r2SCAN+rVV10 and r2SCAN predicts that KSn2Br5 in I4/mcm has a strongest infrared line of 17 cm-1, a strongest infrared line's intensity of 730 km/mol, a total infrared intensity of 1347 km/mol and a highest polar longitudinal frequency of 187 cm-1. r2SCAN gives ZrO2 in Pca21 (remark: signs depend on the cell's orientation) a piezoelectric strain coefficient (d15) of 3.6 pC/N, a piezoelectric strain coefficient (d24) of -8.6 pC/N, a piezoelectric strain coefficient (d31) of 3.8 pC/N, a piezoelectric strain coefficient (d32) of 3.0 pC/N and a piezoelectric strain coefficient (d33) of 1.9 pC/N. r2SCAN+rVV10 gives CsK2ScCl6 in R3 a quadrupole coupling size (Sc) of 0.825 MHz and a highest NQR line (Sc) of 0.177 MHz. PBEsol, for the best-conducting or the mean polarisation gives CaTm5MgS8 in Immm (wavelength: 555, thickness: 200) an energy of the lowest plasmon for the best-conducting or the mean polarisation of 1.73 eV. GAM predicts that plutonium monosilicide in Pm-3m has a density of states within about 0.2 eV of the Fermi level of 2.874 states/eV per atom, a mean Fermi velocity of 1.388 10⁵ m/s, a spin polarisation near the Fermi level of 86.79 %, a largest spin moment on one atom of 5.262 μB and an energy relative to the Pnma structure of 321.2 meV/atom. HSE06+SOC gives p-type transport in silver orthothioantimonite in P2_1/c a Seebeck coefficient at 600 K (doping 1e+18 per cm³) of 697 μV/K, a Seebeck coefficient at 600 K (doping 1e+19 per cm³) of 498 μV/K, a Seebeck coefficient at 600 K (doping 1e+20 per cm³) of 303 μV/K and a Seebeck coefficient at 600 K (doping 1e+21 per cm³) of 122 μV/K. r2SCAN+rVV10 gives chalcopyrite cadmium tin diarsenide a mean phonon frequency of 142 cm-1, a Debye temperature of the mean phonon frequency of 273 K, a widest phonon gap of 12 cm-1, a zero point energy of 26.5 meV/atom and an isochoric specific heat at 298 K of 0.249 J/(g K). As measured, it has a Debye temperature of 234.4 K (T to 0 K). r2SCAN+U gives CaLaFeTaO6 in Pc (at 300 kelvin) a median free path (heat carriers) of 34 nm, a median speed (heat carriers) of 2.8 km/s and a median lifetime (heat carriers) of 9.2 ps.